DFT results

compound	symmetry	system	method	remark	total magnetic moment per atom [μB per atom]
Bi2RhLa	I4/mmm	-	r2SCAN+rVV10	-	0.1
CoBiGeO5	P21/c	-	r2SCAN+U+rVV10	-	0.0
OsRe3ZrY	P-6m2	-	r²SCAN	-	0.0
MoTaO5	C2/c	-	r2SCAN+U	-	0.1
AcIr3Zn2	P6/mmm	-	r²SCAN	-	0.0
Bi5V2O12	C2/m	magnetic moments reversed on every other (110) plane	HSE06	-	0.1
PtNi7	P-6m2	+2.4% biaxial strain in the (0001) plane	HSE06	doubtful: the cells may be in different spin or electronic states, so their differences needn't come from the stated change	0.8
Cu2NiY8	C2/m	-	r²SCAN	-	0.0
Pt2Fe	I4/mmm	(101) face, thickness t = 13.2 Å	HSE06	-	1.4
NiFe3As8	P2/m	-	r²SCAN	-	0.0
MnRbSb	P4/nmm	-	BEEF-vdW	-	0.0
CuRh2Ni3	Fddd	-	r²SCAN	-	0.7
BeCu2GeSe4	I-42m	-	r2SCAN+rVV10	-	0.0
C2CuN2Se2	C2/m	at 2 GPa	r2SCAN+D3(BJ)	doubtful	0.0
OsLi7O6	P1	-	r²SCAN	-	0.0
HgKRb3Cs	P21/m	-	r²SCAN	-	0.0
Ga8Ni3Y3	Immm	-	PBEsol	-	0.0
WZrB3	Cmcm	-	r²SCAN	-	0.0
Ti17O24N6	C2	-	r2SCAN+U	-	0.0
AlNbRh2	Fm-3m	-	r²SCAN	-	0.3
Cr3Al4	I4/mmm	-	r²SCAN	-	0.0
GaMgLa	P-62m	-	r²SCAN	-	0.0
AgEu4As	Cmmm	-	r2SCAN+SOC	-	5.0
MgRuSn4	I4/mcm	-	PBEsol	-	0.0